Computed values

Sc4Pd2CuGa (R-3m); r2SCAN; interband ε$_{2}$ at 3 eV: 7.1; interband ε$_{2}$ at 5 eV: 12
Y$_{3}$Ag$_{3}$SbS$_{8}$ (R$\bar{3}$m, #166); r2SCAN; interband ε$_{2}$ at 3 eV: 3.5; interband ε$_{2}$ at 5 eV: 11
Ag$_{5}$Al$_{3}$ (P$\bar{1}$, #2); r2SCAN; interband ε$_{2}$ at 3 eV: 9.7; interband ε$_{2}$ at 5 eV: 3.6
La$_{2}$SnSe$_{5}$ (Pbam, #55); r2SCAN+rVV10; interband ε$_{2}$ at 0.5 eV: 4.5; interband ε$_{2}$ at 0.75 eV: 5.8; interband ε$_{2}$ at 1 eV: 7.8; interband ε$_{2}$ at 1.25 eV: 5.0; interband ε$_{2}$ at 1.5 eV: 4.4; interband ε$_{2}$ at 2 eV: 5.8